First-principles data

Compound & Space group & System & Theory & Remark & Electron effective mass m* [m_e] \\
\hline
GeSn2Zn3O6 & P4mm, tetragonal & 2 GPa & r2SCAN+rVV10 & doubtful & 0.63 \\
TaVFe2Sb2 & Pm & - & r²SCAN & - & 0.51 \\
Ba4SiSb4 & P42/nmc & - & r2SCAN+rVV10 & - & 0.59 \\
LiTl2AsF6 & Fm-3m, cubic & - & r²SCAN & - & 1.30 \\